Be5O4Te [P-421m]
functional: HSEsol
cell volume: 201.8 Å³
number of formula units Z: 2

ZnSb2O4 [P42/mbc]
functional: r2SCAN
volume of the conventional unit cell: 436.2 Å³
number of formula units Z: 4